Simulation summary

LDA predicts that Sb2Te3 (C2/m) has a conventional cell volume of 603.5 Å³ and a number of atoms in the cell of 20.
LDA predicts that ZnHgCd2S4 (P3m1) has a unit cell volume (8 atoms) of 182.6 Å³ and a volume per atom of 22.83 Å³.
r2SCAN predicts that AgCuCo4Ti6 (I4/mmm) has a unit-cell volume (24 atoms) of 339.9 Å³ and a volume per atom of 14.16 Å³.
GFN1-xTB (tight binding) gives Ag2MgI4 (I-42m) a conventional cell volume (Z = 2) of 515.8 Å³.
AM05 predicts that Heusler AlRu2Nb has a cell volume V (Z = 4) of 230.1 Å³.
MACE-MPA-0 (machine-learned potential) gives Ni3FeSi2 (P-6m2) a unit cell volume (6 atoms) of 65.73 Å³.
GFN1-xTB (tight binding) predicts that β-Si3N4 has a volume of the unit cell (14 atoms) of 158.6 Å³ and a volume per atom of 11.33 Å³.
r²SCAN+rVV10 gives In2BeTe4 (I-4) a unit cell volume (Z = 2) of 442.5 Å³.